We ran DFT-PBE on BaFe2Al9 [P6/mmm] and found that its cell volume V (Z = 1) is 218.5 Å³ and its volume per atom is 18.21 Å³.